First-principles data

According to r2SCAN, a hexagonal CoRh3(20-21) slab (space group P63/mmc) has a vacuum work function of 4.90 eV.
At the r2SCAN+rVV10 level, a C15 TaV2(311) slab shows a vacuum work function of 4.15 eV.
At the r2SCAN level, the (01-15) surface of Y2Th2N3 (space group R-3m) shows a vacuum work function of 2.51 eV.
At the r2SCAN level, a tetragonal Ta2IrB2(301) slab (space group P4/mbm) shows a vacuum work function of 4.52 eV.
At the LDA level, a tetragonal AgCuAl(100) slab (space group I4mm) (film thickness 7.8 Å) shows a vacuum work function of 4.38 eV.
According to r2SCAN, the (10-11) surface of MgMn3Ru3As4 (space group P-6m2) (ending in Mg over Ru) has a vacuum work function of 3.72 eV.
At the r2SCAN level, a rhombohedral Zr6Nb3C2N7(01-12) slab (space group R-3m) shows a vacuum work function of 3.14 eV.
At the r2SCAN level, a cubic Ru3RhSi4(211) slab (space group Im-3m) shows a vacuum work function of 4.80 eV.
At the MS-PBEl level, a cubic Sc2PtPd(110) slab (space group Fm-3m) (film thickness 13.8 Å) shows a vacuum work function of 3.49 eV.
According to r2SCAN, a L21 Co2TiGa(111) slab (terminated by Co over Ga) has a vacuum work function of 3.77 eV.
At the HSE06 level, the (100) surface of La5IrGa2 (space group Pbam) (19.8 Å film) shows a vacuum work function of 2.43 eV.
At the r2SCAN level, the (11-20) surface of CaHg2 (space group P6/mmm) (12.2 Å film) shows a vacuum work function of 3.89 eV.
At the r2SCAN level, a hexagonal Ni6Si2B(20-21) slab (space group P-62m) (spin-restricted) shows a vacuum work function of 4.93 eV.
At the optPBE-vdW level, the (001) surface of TaW2Mo8 (space group C2/m) (5.9 Å film) shows a vacuum work function of 4.09 eV.
At the r2SCAN level, a tetragonal Ta13Nb2(301) slab (space group P42/mnm) shows a vacuum work function of 3.86 eV.
At the BLYP+D3 level, a tetragonal BaSr3Sb2O(100) slab (space group I4mm) (film thickness 12.4 Å) shows a vacuum work function of 1.71 eV.
At the HSE06 level, a (100)-oriented slab of NbPt6Ni2 (with a thickness of about 11 Å, orientation given in the ordered crystal's own axes) shows a vacuum work function of 5.13 eV.
According to r2SCAN, a tetragonal HfTi3Pd2(110) slab (space group P4mm) (film thickness 6.6 Å) has a vacuum work function of 3.99 eV.
At the r2SCAN level, a cubic ZrNi2(111) slab (space group Fd-3m) (terminated by 3 Ni over Zr) shows a vacuum work function of 4.77 eV.
According to r2SCAN, a tetragonal Mn3Ga2Al(100) slab (space group P4/mmm) has a vacuum work function of 4.03 eV.
At the PBEsol level, the (100) surface of Mn3Zn2Ga2 (space group C2/m) (9.0 Å film) shows a vacuum work function of 4.35 eV.
According to r2SCAN, a monoclinic PdAuSe4(001) slab (space group P2/m) (terminated by Se over Au) has a vacuum work function of 6.00 eV.
At the r2SCAN level, a hexagonal V4GaC3(10-11) slab (space group P63/mmc) (terminated by V over C (out of VC), Ga (out of VGa), V (out of VGa), V, V, C, C, VC, VGa, C, V (out of VGa) and V) shows a vacuum work function of 3.72 eV.
According to r2SCAN, a monoclinic Ba2GaSn3(20-1) slab (space group Cm) (terminated by Sn over Ba and Ga) has a vacuum work function of 3.58 eV.
At the r2SCAN level, a hexagonal CeMgPt(10-11) slab (space group P-62m) (terminated by a half layer of Ce over Mg) shows a vacuum work function of 2.88 eV.
At the r2SCAN level, the (011) surface of Fe7Co (space group Immm) (ending in Fe over Co) shows a vacuum work function of 4.42 eV.
According to r2SCAN, a rhombohedral IrCo2NiGa4(10-10) slab (space group R-3m) (film thickness 4.7 Å) has a vacuum work function of 4.55 eV.
According to r2SCAN, a rhombohedral NiPt2Ag(10-11) slab (space group R-3m) (terminated by a half layer of Ni over Pt) has a vacuum work function of 4.97 eV.
According to r2SCAN, a hexagonal CaRh3B2(20-21) slab (space group P6/mmm) has a vacuum work function of 3.64 eV.
According to r2SCAN, the (011) surface of ThAuAl2 (space group Cmcm) has a vacuum work function of 3.85 eV.
At the PBEsol level, an orthorhombic HfGe(001) slab (space group Pnma) shows a vacuum work function of 4.11 eV.
According to r2SCAN+SOC, a tetragonal Nb8Au(100) slab (space group I4/mmm) (film thickness 9.7 Å) has a vacuum work function of 3.79 eV.